Calculated properties

formula; space group; system; functional; remark; result
O8Te3Zn2; C2/c, no. 15; V_Zn center, in the growth environment that most promotes this defect; r²SCAN with HSE06 band edges; further charges may be stable; "formation energy (charge +2, Fermi level at VBM) 1.66 eV; formation energy (charge +1, Fermi level at VBM) 2.66 eV; formation energy (charge 0, Fermi level at VBM) 3.18 eV; formation energy (charge -1, Fermi level at VBM) 4.51 eV; formation energy (charge -2, Fermi level at VBM) 6.06 eV"
Br4GaHg; P-1, no. 2; -; rVV10; without LO-TO splitting; maximum zone-center phonon frequency (no LO-TO splitting) 272 cm^-1
MoO6Sb2; P-1, no. 2; -; the study of doping limits (r²SCAN, against HSE06's band edges); -; n-type pinning energy below the CBM -0.32 eV
CdI2-type hafnium(IV) sulfide; -; P_S center; r²SCAN+rVV10 with HSE06 band edges; -; "charge-state transition level (0/-) referenced to the VBM 0.59 eV; charge-state transition level (0/-) under the CBM 1.27 eV"
BCsSe3; P2_1/c, no. 14; -; r²SCAN+SOC; -; "valence-band spin splitting 0.00 meV; VB spin-splitting coefficient α 0.00 eV Å; SOC-induced conduction-band spin splitting 0.00 meV; conduction-band spin-splitting coefficient α 0.00 eV Å"
Ti2FeCoNi2GaAl; Pmm2; 1 + 1 superlattice; DFT (PBEsol); -; net magnetic moment μ 0.06 μB/atom
TlSe-type GaInSe2 (100); -; thickness t = 12.2 Å; HSE06 hybrid DFT; -; density of states within about 0.2 eV of the Fermi energy 0.140 states/eV per atom
Cl8KNaSc2; P2/m, no. 10; -; r²SCAN+rVV10; -; "mean K Bader volume 19.6 Å3; mean Na Bader volume 9.7 Å3; mean Sc Bader volume 9.8 Å3; mean Cl Bader volume 32.9 Å3"
non-crystalline 28.1In2O3·51.9ZnO·20Ga2O3; -; -; r2SCAN meta-GGA; a learned potential made the glass; static relative permittivity 14.477
Mg2PPd5; Pbam, no. 55; -; r2SCAN meta-GGA; -; "real permittivity ε′ at 633 nm -4.7; Im(ε) at 633 nm 22"
NiO4TiZn; Imma, no. 74; -; r²SCAN+U; -; "1D u_rms(Zn) at 298 K 0.075 angstrom; 1D u_rms(Ni) at 298 K 0.067 angstrom; 1D u_rms(Ti) at 298 K 0.078 angstrom; 1D u_rms(O) at 298 K 0.071 angstrom"
Mn3O32P8Zn9; P-1, no. 2; -; r²SCAN+U; the magnetic order is undecided; "largest atomic magnetic moment 4.23 μB; saturation magnetization 0.09 T; ferromagnetic stabilization energy relative to the lowest competing magnetic order -1 meV per magnetic atom"
PuBr3; -; sheet; PBEsol+U; -; conduction band minimum below the vacuum level 4.22 eV
CHf3N3Ti; P3m1, no. 156; -; v2-sregTM; -; density of states within about 0.2 eV of the Fermi energy 0.271 states/eV per atom
IrLaS3; Pnma, no. 62; -; r2SCAN meta-GGA; -; "shear modulus μ 47 GPa; Young's modulus of elasticity 123 GPa"
BeCa2N2; P2_1/c, no. 14; -; r²SCAN, without spin-orbit coupling, over all directions; -; electron effective mass 1.20 m_e
HgIn2Se4; I-4; electrons; r²SCAN+SOC; -; "Seebeck coefficient S at T = 300 K and doping concentration 1e+18 cm⁻³ -226 μV/K; Seebeck coefficient S at T = 300 K and doping concentration 1e+19 cm⁻³ -79 μV/K; Seebeck coefficient S at T = 300 K and doping concentration 1e+20 cm⁻³ -23 μV/K"
AuBrI5Na2Y; P1, no. 1; -; r²SCAN+D3(BJ)-ATM; -; hole conductivity effective mass (directional harmonic mean) 0.854 m_e
CsO8RuV2; C2/m, no. 12; -; r2SCAN meta-GGA; -; "n-type DOS effective mass 4.5 m_e; conduction-band effective DOS at 300 K 2.4e+20 cm⁻³; splitting between the lowest CB and the next like-spin CB 0.23 eV; hole eff. mass 6.2 m_e; hole DOS effective mass 8.4 m_e; 300 K effective density of valence-band states NV 6.1e+20 cm⁻³"
Sr2SmSbO6; P21/c; (010) surface, ending in O over O and SrO; r2SCAN meta-GGA; -; surface energy σ 1.28 J m⁻²
hafnium zirconate (HfZrO4); Cmmm, no. 65; Ti_Zr center; r²SCAN with HSE06 band edges; -; "zero-phonon line for hole capture in charge state -1 3.84 eV; relaxation energy E_rel (hole capture, initial charge -1) 1.10 eV; mean phonon energy ħω for hole capture at q = -1 74 meV; Huang–Rhys factor (lower bound) for hole capture in the -1 charge state 14.9; classical barrier for nonradiative hole capture in charge state -1 1.70 eV; Eem (radiative h⁺ capture, initial charge -1) 2.74 eV"
In2Ti3V; P-3m1, no. 164; -; r2SCAN meta-GGA; -; "occupation n_5p per In atom 2.7; barycentre of the filled part of the In 5p band referenced to the Fermi energy -2.65 eV"
In2SeTe; P-6m2, no. 187; conduction electrons; HSE06+SOC; -; "maximum power factor per unit relaxation time (PF/τ) at 300 K 1.3 ×10¹⁰ W/(m K² s); maximum power factor per unit relaxation time (PF/τ) at 600 K 3.4 ×10¹⁰ W/(m K² s); maximum power factor per unit relaxation time (PF/τ) at 900 K 5.8 ×10¹⁰ W/(m K² s)"
Sr2RhSi; R3m; -; r²SCAN+rVV10; -; "exfoliation energy (E_exf) 52.0 meV/Å²; E_exf 195 meV/atom; N(EF) of the monolayer 0.96 per eV per atom; monolayer WF 3.03 eV; M_tot (monolayer) 0.52 μB per formula unit"
Na2CeN2; P-3m1; -; r²SCAN+rVV10; -; volume 14.9 Å3/atom
AlN7O2RaSi5; P1, no. 1; -; r2SCAN meta-GGA; -; "shear modulus μ 99 GPa; Young's modulus of elasticity 249 GPa"
B2O8Sr4; P-1, no. 2; -; r2SCAN meta-GGA; -; "NN B–O separation 1.37 angstrom; O–O nearest-neighbor distance 1.49 angstrom; NN Sr–O separation 2.45 angstrom"
BCoMn; Pmma, no. 51; -; r2SCAN meta-GGA; -; "ρλ product along the least favorable axis 21.9 ×10⁻¹⁶ Ω m²; spin polarization P of the electric current 57 %"
Pd7Cu; I4/mmm; -; GFN1-xTB (tight binding); -; "C44 31.52 GPa; Poisson's ratio from the Hill-averaged bulk and shear moduli 0.425; polycrystalline longitudinal elastic wave velocity vl 3.937 km/s; polycrystalline transverse sound velocity 1.418 km/s; Debye temperature ΘD from the average sound velocity 192.6 K"
Pb3As2Te2S4; R-3m; -; r²SCAN+rVV10; -; calculated Eg^dir (with SOC) 0.27 eV
F5Mn2; C2/c, no. 15; -; r²SCAN+U; -; density of states at the Fermi energy 0.097 per eV per atom
CaGa3Pt; I4mm, no. 107; -; r2SCAN meta-GGA; -; "occupation n_5d per Pt atom 9.1; barycentre of the filled part of the Pt 5d band referenced to the Fermi energy -3.65 eV; occupation n_4s per Ga atom 1.2; barycentre of the filled part of the Ga 4s band referenced to the Fermi energy -6.54 eV; occupation n_4p per Ga atom 2.3; barycentre of the filled part of the Ga 4p band referenced to the Fermi energy -3.42 eV"